Computed values

Nb6MoSn in Pm-3, no. 200 / r2SCAN / DOS at EF 0.63 per eV per atom
Ni12Al3Sb in P4/mmm, no. 123 / r2SCAN / DOS at EF 0.52 per eV per atom
TaCuSi in Pnma / r2SCAN / DOS at EF 0.092 per eV per atom
HfZr5Zn6 in Cmmm, no. 65 / r2SCAN / DOS at EF 0.16 per eV per atom